First-principles data

With r²SCAN, we obtain for intermetallic Ir₂PtCu (P4/mmm) a volume of the unit cell of 55.43 Å³, a number of formula units Z of 1 and a volume per atom of 13.86 Å³. Calculations on NbSn2 (I4/mcm) with r²SCAN yield a volume of the conventional unit cell (12 atoms) of 269.6 Å³ and a volume per atom of 22.47 Å³. With PBEsol, we obtain for thulium nickel antimonide (TmNiSb) (F4̄3m) a unit cell volume (12 atoms) of 245.5 Å³. With r²SCAN, we obtain for lanthanum monosilicide (Cmcm) a unit cell volume (16 atoms) of 412.8 Å³. With HSE06, we obtain for LaPdGe₂Si (I4mm) a cell volume V of 194.1 Å³ and a number of formula units Z of 2. With r2SCAN+U, we obtain for barium yttrium cobalt oxide (BaY₂CoO₅) (Pnma) a unit cell volume of 497.5 Å³ and a number of atoms in the cell of 36. Calculations on hafnium tungsten oxide (HfW₂O₆) (P2₁/c) with r²SCAN yield a unit cell volume of 830.9 Å³ and a number of atoms in the cell of 72. Calculations on GeSe2 (P-3m1) with LDA yield a unit cell volume of 64.68 Å³, a number of formula units Z of 1 and a volume per atom of 21.56 Å³. Calculations on Pd8Au2B (Imm2) with r²SCAN yield a unit cell volume (Z = 2) of 328.0 Å³. With B3LYP, we obtain for GaSi₂₈C₃ (I4̄3m) a unit cell volume of 1181 Å³ and a number of atoms in the cell of 64. With r²SCAN, we obtain for aluminum bismuth telluride (AlBiTe₂) (C2/c) a unit cell volume (16 atoms) of 502.7 Å³. Calculations on intermetallic PdAuIn (Imma) with PBEsol yield a unit cell volume (Z = 4) of 243.9 Å³ and a volume per atom of 20.32 Å³.